Within SevenNet-l3i5 (machine-learned potential), LuPd2Si [Pnma] is found to have a unit cell volume of 275.8 Å³ and a number of atoms in the cell of 16.